Formula	Space group	Method	Result
Hf2ScAuN2	P63/mmc, no. 194	DFT (LDA)	shear modulus 109 GPa; Young's modulus 279 GPa
Mg2BaP2	P-3m1, no. 164	r2SCAN+rVV10	shear modulus 41.6 GPa; Young's modulus 100 GPa; Poisson ratio 0.20; density 3.31 g/cm³; hydrostatic bulk modulus 56.2 GPa; universal anisotropy index 0.19
ScHCl	R-3m, no. 166	r2SCAN+rVV10	shear modulus 22.8 GPa; Young's modulus 57.6 GPa; Poisson ratio 0.26; density 2.95 g/cm³; hydrostatic bulk modulus 34.9 GPa; universal anisotropy index 2.9
ZnCePN	R-3m, no. 166	DFT-r2SCAN	shear modulus 56.4 GPa; Young's modulus 144 GPa; Poisson ratio 0.27; density 6.04 g/cm³; hydrostatic bulk modulus 104 GPa; universal anisotropy index 0.09
Sc2Ni2Ge3	Cmcm	DFT-r2SCAN	shear modulus 76.9 GPa; Young's modulus 192 GPa; Poisson ratio 0.25; density 6.42 g/cm³; hydrostatic bulk modulus 125 GPa; universal anisotropy index 0.07
Ca2Au3Ge	Pmm2	DFT-r2SCAN	shear modulus 26.9 GPa; Young's modulus 71.2 GPa; Poisson ratio 0.32; density 9.33 g/cm³; hydrostatic bulk modulus 57.8 GPa; universal anisotropy index 0.77
12R-Mn3CeBa4O12	-	r2SCAN+U	shear modulus 43.3 GPa; Young's modulus 116 GPa; Poisson ratio 0.34; density 6.19 g/cm³; hydrostatic bulk modulus 124 GPa; universal anisotropy index 1.6
MgCd(NO2)4·2H2O	C2/c, no. 15	DFT-r2SCAN	shear modulus 10.8 GPa; Young's modulus 28.4 GPa; Poisson ratio 0.32; density 2.51 g/cm³; hydrostatic bulk modulus 25.7 GPa; universal anisotropy index 0.18
InAs3O9	Cc, no. 9	DFT-r2SCAN	shear modulus 26.2 GPa; Young's modulus 65.1 GPa; Poisson ratio 0.24; density 4.20 g/cm³; hydrostatic bulk modulus 39.4 GPa; universal anisotropy index 0.53
Pt3Zn8	C2/m	DFT-r2SCAN	shear modulus 51.4 GPa; Young's modulus 139 GPa; Poisson ratio 0.35; density 12 g/cm³; hydrostatic bulk modulus 153 GPa; universal anisotropy index 2.2
Al3Cu5	Cmmm, no. 65	DFT-r2SCAN	shear modulus 52.7 GPa; Young's modulus 141 GPa; Poisson ratio 0.34; density 6.64 g/cm³; hydrostatic bulk modulus 144 GPa; universal anisotropy index 8.7
iron(II) molybdate	P-1, no. 2	r2SCAN+U	shear modulus 99 GPa; Young's modulus 257 GPa
IrMnSi	Pnma, no. 62	DFT-r2SCAN	shear modulus 92.0 GPa; Young's modulus 236 GPa; Poisson ratio 0.28; density 10.7 g/cm³; hydrostatic bulk modulus 176 GPa; universal anisotropy index 0.14
Ag3K3As2	R-3m, no. 166	r2SCAN+rVV10	shear modulus 13.5 GPa; Young's modulus 35.1 GPa; Poisson ratio 0.30; density 4.57 g/cm³; hydrostatic bulk modulus 29.2 GPa; universal anisotropy index 2.2
W2NbB4	Immm, no. 71	DFT-r2SCAN	shear modulus 220 GPa; Young's modulus 542 GPa; Poisson ratio 0.23; density 12.1 g/cm³; hydrostatic bulk modulus 337 GPa; universal anisotropy index 0.18
NiAs-type nickel bismuthide	-	DFT-r2SCAN	shear modulus 42 GPa; Young's modulus 110 GPa